Calculated properties

We ran r2SCAN+rVV10 with independent particles and HSE06's gap, at long wavelengths on Tl4Y7UCl28 (space group #1) (gap: HSE06, wavelength: 589, thickness: 500) and found that its long-wave refractive index by independent particles is 1.86 and its long-wave birefringence by independent particles is 0.042.